The (101) surface of CaZnO2 (Pnma) (ending in Zn over O, from the bulk band edges) was studied in HSE06 hybrid DFT, where its surface ionization potential equals 5.18 eV.

a V₃In gate electrode on amorphous ZrO₂ was studied in r2SCAN meta-GGA (remark: a learned potential made the glass; this method failed a lab check: effective work function on HfO₂), where its effective gate work function φm,eff equals 4.001 eV.

Within r2SCAN+rVV10, Tl2RaBr8 (C2/m) is found to have an energy above the convex hull of 57 meV per atom, a cohesive energy (E_coh) of 2.70 eV per atom, a ρ_calc of 5.14 g/cm^3 and a formation energy per atom including spin-orbit coupling of -1.038 eV per atom.

FeOCl (Pmmn) was studied in B3LYP (remark: it relaxed far from the starting structure; from a calculation that gave no moduli), where its C11 equals 105 GPa, its C12 equals 39.6 GPa, its C13 equals 0.1 GPa, its C33 equals 0.5 GPa, its C44 equals 0.0 GPa and its C66 equals 42.3 GPa.

In the lab, YSi (Cmcm) shows a formation enthalpy of -135 kJ/mol (298 K). CrB-type YSi (Cmcm) was studied in SCAN, where its ΔEf equals -0.89 eV per atom.

Within r2SCAN meta-GGA, Ca₂Ir₂Zn₃Ga (Cm) is found to have an imaginary part of the interband dielectric function at 0.5 eV of 71, an imaginary part of the interband dielectric function at 0.75 eV of 45, an imaginary part of the interband dielectric function at 1 eV of 36, an imaginary part of the interband dielectric function at 1.25 eV of 28, an imaginary part of the interband dielectric function at 1.5 eV of 26 and an imaginary part of the interband dielectric function at 2 eV of 22.

Within r2SCAN meta-GGA, Ca₅V₃O₁₃ (P6₃/m) is found to have an energy above the convex hull of 9 meV per atom, a cohesive energy (E_coh) of 5.94 eV per atom and a ρ_calc of 3.21 g/cm^3.

Within r2SCAN+rVV10, K₂NaSnAs₂ (Ibam) is found to have a (ρλ)_max (worst transport axis) of 316 ×10⁻¹⁶ Ω m².

ordered Sn₀.₂Si₀.₈ (I4̄m2) was studied in DFT (PBEsol), where its mean atomic volume equals 22.5 A^3/atom.

Within r2SCAN+rVV10, Tl3Y2BiSe6 (C2/m) is found to have an electron effective mass of 0.26 m_e.

ScNbO₄ (C2/m) (for T = 300 K) was studied in r2SCAN meta-GGA, where its heat-carrier mean free path (median) equals 41 nm, its median phonon group velocity (heat-carrying modes) equals 3.5 km/s and its median relaxation time of heat-carrying phonons equals 8.5 ps.

Within HSE06 hybrid DFT, a (001)-oriented film of La₂SnO (approximately 9 Å thick, indexed in the ordered unit cell, with Lu on the outermost La sites) is found to have a computed energy band gap of 0.00 eV.

Within r2SCAN meta-GGA, a Mo₅Si₃ contact on GaN(101̄0) is found to have an areal energy density of the interface of 2.16 J/m².

Within r2SCAN with HSE06 band edges, an interstitial hydrogen atom in pyrite-type RuSe₂ (in the growth limit that most favours this defect) is found to have an E_form (EF at midgap) of 1.07 eV.

Within r2SCAN+U, La₂ZnFeO₆ (R3̄) (remark: may be too low, without LO-TO splitting) is found to have a maximum phonon wavenumber of 627 cm^-1.

Within DFT (PBEsol), Rb₄Li₂BiSb (Amm2) (remark: without LO-TO splitting) is found to have a highest-frequency Γ mode without LO–TO splitting of 422 cm^-1.